Calculated properties

| Formula | Space group | Method | Result |
|---|---|---|---|
| Cs3NaS8W2 | P-3m1 | DFT-r2SCAN | volume of the conventional unit cell 455.8 Å³; number of atoms in the cell 14 |
| BFe2Ni | Pnma | DFT-PBEsol | volume of the conventional unit cell (16 atoms) 148.7 Å³ |
| ilmenite NaO3Sb | - | HSE06+D3 | volume of the conventional unit cell (hexagonal axes) 374.7 Å³; number of formula units Z 6; volume per atom 12.49 Å³ |
| O2Ti | Fd-3m | DFT-PBE | volume of the conventional unit cell 591.2 Å³; number of formula units Z 8 |
| O5Sn2W | P2_1/c | r2SCAN+rVV10 | volume of the conventional unit cell (Z = 8) 1048 Å³ |
| Al2Ga5InS8 | P3m1 | DFT (LDA) | volume of the conventional unit cell 336.9 Å³; number of formula units Z 1 |
| F6PtRa | R-3m | r2SCAN+rVV10 | volume of the conventional unit cell (hexagonal axes) 364.1 Å³; number of atoms in the cell 24 |
| orthorhombic SSn | Pnma | rVV10 | volume of the conventional unit cell 207.7 Å³; number of formula units Z 4 |
| Hf5S8Sc | C2/m | DFT-r2SCAN | volume of the conventional unit cell (28 atoms) 534.0 Å³; volume per atom 19.07 Å³ |
| InLa2O2 | I4/mmm | DFT-r2SCAN | volume of the conventional unit cell (Z = 2) 245.1 Å³ |
| Cu4InSc | F-43m | DFT-r2SCAN | volume of the conventional unit cell (Z = 4) 345.1 Å³ |
| portlandite (CaH2O2) | - | DFT-PBE | volume of the conventional unit cell (Z = 1) 56.90 Å³ |
| MoO2Rb2S2 | C2/c | SevenNet-l3i5 (machine-learned potential) | volume of the conventional unit cell 783.3 Å³; number of formula units Z 4; volume per atom 27.97 Å³ |
| Ga2GeSe | I-42d | DFT-HSE06 | volume of the conventional unit cell 384.2 Å³; number of formula units Z 4 |
| rhombohedral Bi2Se3 | R-3m | PET-OMat-S+D3(BJ) (machine-learned potential) | volume of the conventional unit cell (hexagonal axes) 425.2 Å³; number of atoms in the cell 15 |
| As3In4Sb | Cm | PET-OMat-S (machine-learned potential) | volume of the conventional unit cell 502.0 Å³; number of atoms in the cell 16 |